cubic WNb in Fd-3m, #227
functional: PBEsol
ΔE_f: -0.07 eV atom⁻¹

orthorhombic Cd2YPt in Cmcm, #63
functional: PET-OMat-S (machine-learned potential)
ΔE_f: -0.65 eV atom⁻¹

tetragonal Mg4Pd5Au in P4/mmm, #123
functional: r2SCAN
ΔE_f: -0.62 eV atom⁻¹

orthorhombic Ta2Si2CGe3 in Cmm2, #35
functional: HSE06
remark: doubtful: it includes the strain energy of another functional's geometry
ΔE_f: 0.34 eV atom⁻¹